Computed values

Calculations on Ti4WRh3 (P4/mmm) with r²SCAN yield a bulk modulus K of 202 GPa.
Calculations on Tb on Ca's site in CaAlTaO5 (C2/c) with r²SCAN with HSE06 band edges (remark: further charges may be stable; 4f levels left out) yield a (+1/0) level relative to the valence band maximum of 4.80 eV and a donor ionization energy (+1/0) of 0.74 eV.